First-principles data

ZnCoF₄ in P2₁/c, monoclinic / r2SCAN+U / elastic constant (C44): 53.8 GPa / elastic constant (C55): 37.1 GPa / elastic constant (C66): 72.1 GPa / elastic constant (C15): 18.3 GPa / elastic constant (C25): -5.5 GPa / elastic constant (C35): 17.0 GPa
YMnGeO₅ in P-1, triclinic / r2SCAN+U / elastic constant (C24): 3.2 GPa / elastic constant (C25): 0.6 GPa / elastic constant (C26): 0.2 GPa / elastic constant (C34): -19.8 GPa / elastic constant (C35): -21.7 GPa / elastic constant (C36): 0.8 GPa
Ca₆AgAu in I4/mmm, tetragonal / DFT (r2SCAN) / elastic constant (C11): 37.8 GPa / elastic constant (C12): 24.3 GPa / elastic constant (C13): 17.1 GPa / elastic constant (C33): 40.7 GPa / elastic constant (C44): 13.3 GPa / elastic constant (C66): 19.9 GPa
La₄YSb₅ in I4/m, tetragonal / r2SCAN+rVV10 / elastic constant (C11): 128 GPa / elastic constant (C12): 31.2 GPa / elastic constant (C13): 16.4 GPa / elastic constant (C33): 142 GPa / elastic constant (C44): 22.0 GPa / elastic constant (C66): 36.7 GPa
Na4Fe2O5 in P21/c / r2SCAN+U / elastic constant (C11): 106 GPa / elastic constant (C12): 49.1 GPa / elastic constant (C13): 46.7 GPa / elastic constant (C22): 111 GPa / elastic constant (C23): 35.9 GPa / elastic constant (C33): 106 GPa
BaLa₅Sb₆ in C2/m, monoclinic / r2SCAN+rVV10 / elastic constant (C44): 38.8 GPa / elastic constant (C55): 38.4 GPa / elastic constant (C66): 26.1 GPa / elastic constant (C15): -17.7 GPa / elastic constant (C25): 18.2 GPa / elastic constant (C35): 0.1 GPa
Pt₂IrO₆ in C2/m, monoclinic / r2SCAN+rVV10 / elastic constant (C46): 54.8 GPa
Mn2S3 in R-3 / DFT (r2SCAN) / elastic constant (C15): 0.6 GPa
SrTiIr in P4/nmm, tetragonal / DFT (r2SCAN) / elastic constant (C11): 76.2 GPa / elastic constant (C12): 73.1 GPa / elastic constant (C13): 24.3 GPa / elastic constant (C33): 16.9 GPa / elastic constant (C44): 18.2 GPa / elastic constant (C66): 30.5 GPa
Ti₃MnB₄ in Pmmm, orthorhombic / DFT (r2SCAN) / elastic constant (C11): 584 GPa / elastic constant (C12): 120 GPa / elastic constant (C13): 64.7 GPa / elastic constant (C22): 375 GPa / elastic constant (C23): 67.3 GPa / elastic constant (C33): 542 GPa
AgPd(CO3)2 in P-1 / DFT (r2SCAN) / elastic constant (C45): 0.4 GPa / elastic constant (C46): -1.4 GPa / elastic constant (C56): -11.2 GPa
CsMnP4O12 in P21 / r2SCAN+U and HSE06 / elastic constant (C44): 25.3 GPa / elastic constant (C55): 30.0 GPa / elastic constant (C66): 24.2 GPa / elastic constant (C15): 7.0 GPa / elastic constant (C25): 1.0 GPa / elastic constant (C35): 10.0 GPa